Calculated properties

Al3LiFr2F12 (R-3m) was studied in DFT-r2SCAN, where its field gradient Vzz (Fr) equals 2.39 ×10²¹ V/m², its field gradient's asymmetry (Fr) equals 0.00, its field gradient Vzz (Li) equals -0.033 ×10²¹ V/m², its field gradient's asymmetry (Li) equals 0.00, its quadrupole coupling size (Li) equals 0.032 MHz and its highest NQR line (Li) equals 0.016 MHz.

SnGa2LiBr5 (Cmc21) was studied in r²SCAN+rVV10, where its field gradient Vzz (Li) equals 0.034 ×10²¹ V/m², its field gradient's asymmetry (Li) equals 0.75, its quadrupole coupling size (Li) equals 0.033 MHz, its highest NQR line (Li) equals 0.018 MHz, its field gradient Vzz (Sn) equals -4.95 ×10²¹ V/m² and its field gradient's asymmetry (Sn) equals 0.39.